DFT results

Rb₃La₂PrTe₆ (space group C2/m, no. 12); r2SCAN+rVV10 shifted to the HSE06 gap (remark: 4f levels left out); calculated offset of the absorption onset above the band gap: 0.57 eV; photon energy at which the direct absorption coefficient reaches 10 μm⁻¹: 2.82 eV; direct optical absorption coefficient α at λ = 589 nm: 0.00 per μm; maximum theoretical PV efficiency for a 0.5-micrometer-thick absorber (direct absorption only): 6.7 %
K₄RhIr₃S₈ (space group R3̄m, no. 166); r2SCAN shifted to the HSE06 gap; calculated offset of the absorption onset above the band gap: 0.13 eV; photon energy at which the direct absorption coefficient reaches 10 μm⁻¹: 2.73 eV; direct optical absorption coefficient α at λ = 589 nm: 0.69 per μm; maximum theoretical PV efficiency for a 0.5-micrometer-thick absorber (direct absorption only): 18.4 %